DFT results

Calculations on Y2V3O9 in P2_1, #4 with Meep, on r²SCAN+U with the gap of HSE06 yield an ER of the wire-grid polarizer (WGP) at 248 nm of 22.9 dB and a transmittance of the wire-grid polariser at a wavelength of 248 nm of 49 %.